Formula & Functional & Remark & ion-clamped inverse interfacial capacitance C$_{i}$⁻¹ [m²/F] & Additional equivalent oxide thickness (EOT) with clamped ions [Å] \\
\hline
I-42m Zr3GeO8(001) on Im-3m W(100) & r2SCAN+rVV10 & an idealized interface; this method failed its lab check & -1.5 & -0.5 \\
WSi$_{2}$(001) covered by La$_{2}$SiO$_{5}$(100) & r2SCAN+rVV10 & an idealized interface; this method failed its lab check & -0.6 & -0.2 \\